{"formula": "Au2CuClBr2", "sg": "P3m1", "xc": "DFT-PBE", "cell volume (Z = 1) [Å³]": 131.1, "volume per atom [Å³]": 21.84}
{"formula": "stannite silver zinc tin sulfide", "xc": "DFT-PBEsol", "volume of the unit cell (16 atoms) [Å³]": 356.0, "volume per atom [Å³]": 22.25}
{"formula": "cubic germanium telluride", "sg": "Fm-3m, #225", "xc": "r²SCANh", "unit cell volume [Å³]": 212.2, "number of formula units Z": 4, "volume per atom [Å³]": 26.52}
{"formula": "tetragonal ordered CsK0.5Rb0.5S", "sg": "P-4m2, #115", "xc": "DFT (r2SCAN)", "unit cell volume [Å³]": 247.9, "number of atoms in the cell": 6}
{"formula": "hexagonal ordered Hg0.5Zn0.5S0.5Se0.5", "sg": "P63mc, #186", "xc": "hybrid DFT (HSE06)", "volume of the conventional unit cell [Å³]": 196.3, "number of atoms in the cell": 8, "volume per atom [Å³]": 24.54}
{"formula": "monoclinic Al2Ga2Se3S2", "sg": "Cm, #8", "xc": "DFT (r2SCAN)", "unit cell volume [Å³]": 361.7, "number of atoms in the cell": 18}
{"formula": "rhombohedral Nb3Mo3AlSn", "sg": "R3, #146", "xc": "hybrid DFT (HSE06)", "conventional cell volume (hexagonal axes) [Å³]": 400.2, "number of atoms in the cell": 24}
{"formula": "tetragonal Li15Gd2Cu3", "sg": "P4/mmm, #123", "xc": "DFT-PBE", "cell volume [Å³]": 394.2, "number of formula units Z": 1}
{"formula": "Zr2AuCu", "sg": "Cmmm", "xc": "DFT-PBEsol", "unit cell volume [Å³]": 143.2, "number of formula units Z": 2}
{"formula": "rhombohedral perovskite lanthanum aluminate", "xc": "DFT-PBEsol", "unit-cell volume (hexagonal axes, Z = 6) [Å³]": 323.7, "volume per atom [Å³]": 10.79}
{"formula": "tetragonal Pt8Ni", "sg": "I4/mmm, #139", "xc": "hybrid DFT (HSE06)", "remark": "doubtful", "volume of the conventional unit cell (Z = 2) [Å³]": 268.0}
{"formula": "orthorhombic K2Pb2Te3", "sg": "Pnma, #62", "xc": "r²SCAN+rVV10", "unit cell volume (28 atoms) [Å³]": 1053, "volume per atom [Å³]": 37.59}